| crystal | method | electron density-of-states effective mass [m₀] | smallest principal value of the conduction-band effective mass tensor [m₀] | electron effective mass in the heaviest direction [m₀] | energy separation to the next conduction band at the CBM [eV] | valence-band DOS effective mass [m₀] | hole effective mass in the lightest direction [m₀] |
|---|---|---|---|---|---|---|---|
| NiAs-type MnSe | r²SCAN | 3.13 | 0.65 | 4.16 | 1.37 | 0.78 | 0.32 |